DFT results

harmonic phonons (r²SCAN+U+rVV10, with PBEsol+U's Born charges) run on KMnO₂ (space group C2/m, No. 12) finished: r2SCAN+U top-to-bottom frequency ratio of the first phonon gap (1 if gapless) = 1, r2SCAN+U ZPE = 58.1 meV per atom, vibrational entropy at 298 K (r2SCAN+U) = 86.8 J/(mol K), C_V at 298 K (harmonic, r²SCAN+U) = 80.8 J/(mol K)
harmonic phonons (r²SCAN+U, with PBEsol+U's Born charges) run on Li₂MnF₅ (space group C2/c, No. 15) finished: r2SCAN+U top-to-bottom frequency ratio of the first phonon gap (1 if gapless) = 1.06, r2SCAN+U ZPE = 56.9 meV per atom, vibrational entropy at 298 K (r2SCAN+U) = 171.2 J/(mol K), C_V at 298 K (harmonic, r²SCAN+U) = 163.2 J/(mol K)
harmonic phonons (r²SCAN+U, with PBE+U's Born charges) run on NiCrF₆ (space group R3̄, No. 148) finished: r2SCAN+U top-to-bottom frequency ratio of the first phonon gap (1 if gapless) = 1.05, r2SCAN+U ZPE = 59.1 meV per atom, vibrational entropy at 298 K (r2SCAN+U) = 168.0 J/(mol K), C_V at 298 K (harmonic, r²SCAN+U) = 160.8 J/(mol K)
harmonic phonons (r²SCAN+U, with PBEsol+U's Born charges) run on Li₃NiMoO₅ (space group P1̄, No. 2) finished: r2SCAN+U top-to-bottom frequency ratio of the first phonon gap (1 if gapless) = 1, r2SCAN+U ZPE = 66.8 meV per atom, vibrational entropy at 298 K (r2SCAN+U) = 173 J/(mol K), C_V at 298 K (harmonic, r²SCAN+U) = 192 J/(mol K)
harmonic phonons (r²SCAN+U, with PBEsol+U's Born charges) run on Li₄Ni₃Ti₂O₉ (space group C2/m, No. 12) finished: r2SCAN+U top-to-bottom frequency ratio of the first phonon gap (1 if gapless) = 1, r2SCAN+U ZPE = 68.8 meV per atom, vibrational entropy at 298 K (r2SCAN+U) = 290 J/(mol K), C_V at 298 K (harmonic, r²SCAN+U) = 342 J/(mol K)
r²SCAN+U, harmonic run on rutile chromium(IV) oxide (CrO2) (space group P4₂/mnm, No. 136) finished: r2SCAN+U top-to-bottom frequency ratio of the first phonon gap (1 if gapless) = 1, r2SCAN+U ZPE = 78.2 meV per atom, vibrational entropy at 298 K (r2SCAN+U) = 40.5 J/(mol K); vs experimental value: standard entropy = 51 J/(mol K) (298 K)
harmonic phonons (r²SCAN+U, with PBEsol+U's Born charges) run on Ni4CoO5 (space group I4/m) finished: r2SCAN+U top-to-bottom frequency ratio of the first phonon gap (1 if gapless) = 1, r2SCAN+U ZPE = 59.4 meV per atom, vibrational entropy at 298 K (r2SCAN+U) = 189 J/(mol K), C_V at 298 K (harmonic, r²SCAN+U) = 202 J/(mol K)
harmonic phonons (r²SCAN+U, with PBEsol+U's Born charges) run on Cr2O3 (space group R-3c) finished: r2SCAN+U top-to-bottom frequency ratio of the first phonon gap (1 if gapless) = 1.09, r2SCAN+U ZPE = 79.4 meV per atom, vibrational entropy at 298 K (r2SCAN+U) = 66.5 J/(mol K), C_V at 298 K (harmonic, r²SCAN+U) = 87.5 J/(mol K); vs experimental value: standard entropy = 81 J/(mol K) (trigonal), heat capacity = 118.74 J/(mol K) (298 K)